Computed values

r²SCAN+rVV10 predicts that Sr3As11P3 [P2_1] has a unit cell volume of 863.3 Å³, a number of atoms in the cell of 34 and a volume per atom of 25.39 Å³.

PBEsol gives intermetallic Ca6AgAuIn4 [I4/mmm] a conventional cell volume of 623.4 Å³ and a number of formula units Z of 2.

r²SCAN+rVV10 predicts that Zr2O3(CO3) [P-1] has a cell volume V (Z = 2) of 206.5 Å³.

r²SCAN+rVV10 gives CuFeS2 [I-42d] a volume of the unit cell (16 atoms) of 284.3 Å³.

r²SCAN+rVV10 gives mercury indium sulfide (Hg3In2S6) [R3] a volume of the conventional unit cell (hexagonal axes, Z = 3) of 848.1 Å³ and a volume per atom of 25.70 Å³.

r²SCAN+rVV10 gives intermetallic Ca2LaPaBi4 [P2/m] a volume of the conventional unit cell (8 atoms) of 270.5 Å³.

r²SCAN gives copper zirconium molybdenum nitride (CuZr2MoN4) [P1] a unit cell volume of 793.0 Å³, a number of formula units Z of 8 and a volume per atom of 12.39 Å³.

PET-OMat-S (machine-learned potential) gives intermetallic ScLaInSn [F-43m] a cell volume V (16 atoms) of 433.5 Å³.

PBEsol gives InAlN2 [Pna21] a unit cell volume (16 atoms) of 203.6 Å³.

PBEsol gives intermetallic W3Zn [Pm-3n] a cell volume (Z = 2) of 120.0 Å³.

r²SCAN predicts that intermetallic CsKCdPb [P2_1/m] has a conventional cell volume of 345.3 Å³ and a number of atoms in the cell of 8.

PET-OMAD-S+D3(BJ) (machine-learned potential) predicts that Ba3CaSe4 [P4/mmm] has a cell volume V of 254.8 Å³ and a number of atoms in the cell of 8.

PBEsol predicts that yttrium titanium niobium germanide (Y2TiNb3Ge4) [C222] has a cell volume of 377.3 Å³ and a number of formula units Z of 2.

PET-OMat-S (machine-learned potential) gives intermetallic Hf2Co [I4/mcm] a cell volume of 215.4 Å³ and a number of atoms in the cell of 12.

PBEsol predicts that intermetallic CuAl [P-6m2] has a volume of the conventional unit cell (2 atoms) of 26.52 Å³ and a volume per atom of 13.26 Å³.

r²SCAN+rVV10 gives C11H15NO2 [P2_1] a volume of the conventional unit cell of 475.0 Å³ and a number of formula units Z of 2.

PBEsol predicts that rocksalt cesium bromide [Fm-3m] has a volume of the unit cell (8 atoms) of 373.5 Å³ and a volume per atom of 46.69 Å³.

HSE06 gives intermetallic ScPtZn [P-62m] a volume of the conventional unit cell (Z = 3) of 157.4 Å³ and a volume per atom of 17.49 Å³.

revPBE predicts that forsterite (magnesium orthosilicate) [Pnma] has a volume of the conventional unit cell (28 atoms) of 307.4 Å³.

PBEsol gives intermetallic Ti3In [Pm-3m] a unit-cell volume (Z = 1) of 69.43 Å³.

PBEsol gives silver cadmium nitride (AgCdN) [P-6m2] a volume of the unit cell of 52.99 Å³, a number of atoms in the cell of 3 and a volume per atom of 17.66 Å³.

MACE-MPA-0 (machine-learned potential) gives ordered Zr0.5Ti0.5PtCuIn [P-4m2] a unit cell volume (8 atoms) of 135.4 Å³ and a volume per atom of 16.92 Å³.

r²SCAN+D4 predicts that In6TeSe2S3 [Cm] has a volume of the unit cell of 705.0 Å³, a number of formula units Z of 2 and a volume per atom of 29.37 Å³.

HSE06 predicts that cesium mercury fluoride (Cs2HgF4) [I4/mmm] has a conventional cell volume (Z = 2) of 320.5 Å³ and a volume per atom of 22.89 Å³.

CHGNet 0.3.0 (machine-learned potential) predicts that β-cesium chloride has a cell volume (8 atoms) of 360.9 Å³.

HISS gives lutetium iron silicide (LuFeSi) [P4/nmm] a cell volume (6 atoms) of 98.73 Å³ and a volume per atom of 16.46 Å³.

PBEsol gives TiPt5 [Cmmm] a unit cell volume (Z = 2) of 178.6 Å³.

MACE-MPA-0 (machine-learned potential) predicts that barium gallium tantalum oxide (Ba4GaTaO8) [C2/m] has a conventional cell volume (Z = 2) of 457.8 Å³.

PBEsol predicts that ordered BeMg0.5Zn2.5S4 [Amm2] (remark: doubtful: it relaxed to a cell whose proportions differ from the given one's by over 8%) has a unit cell volume (32 atoms) of 582.2 Å³.

PBEsol gives Cu3NbSe3Te [R3m] a unit cell volume (hexagonal axes) of 543.1 Å³, a number of atoms in the cell of 24 and a volume per atom of 22.63 Å³.

PBEsol predicts that HfIrPtAu [Pmmm] has a unit cell volume of 64.15 Å³ and a number of atoms in the cell of 4.

PBEsol gives InBAlAs3 [Cm] a cell volume (Z = 2) of 250.6 Å³.